crystal  symmetry  theory  remark  result
palladium silicide (Pd2Si)  P-62m  MS2  -  cell volume V 125.0 Å³; number of atoms in the cell 9; volume per atom 13.89 Å³
silver tin telluride (AgSn2Te3)  Immm  LDA  -  cell volume V (12 atoms) 330.6 Å³
hafnium chromium nitride (Hf4CrN4)  I4/m  r2SCAN  -  cell volume V 217.8 Å³; number of atoms in the cell 18
nickel rhodium telluride (NiRhTe)  F-43m  PBEsol  -  cell volume V (12 atoms) 207.4 Å³
Sn3Te2Se  R32  PET-OMat-S (machine-learned potential)  -  cell volume V (hexagonal axes) 566.7 Å³; number of formula units Z 3; volume per atom 31.48 Å³
Bi2SnTeO8  P-1  HSE06  -  cell volume V 160.0 Å³; number of formula units Z 1; volume per atom 13.33 Å³
Ga4NPAs2  Pmm2  GFN1-xTB (tight binding)  doubtful: it relaxed to a cell whose proportions differ from the given one's by over 8%  cell volume V 210.8 Å³; number of atoms in the cell 8; volume per atom 26.34 Å³
intermetallic TiPd2  Immm  PET-OMAD-S (machine-learned potential)  doubtful: it relaxed to a cell whose proportions differ from the given one's by over 8%  cell volume V 88.39 Å³; number of atoms in the cell 6
Sr4Sb2S  I4/mmm  LDA  -  cell volume V 481.9 Å³; number of atoms in the cell 14
SrCaLa4C2Sn2  I4/mmm  HSE06  -  cell volume V (20 atoms) 563.1 Å³
InZr2TiN5  Cmc21  r2SCAN  -  cell volume V 422.3 Å³; number of atoms in the cell 36
intermetallic Zr4NbZn5  P4/mmm  PBEsol  -  cell volume V (Z = 1) 173.9 Å³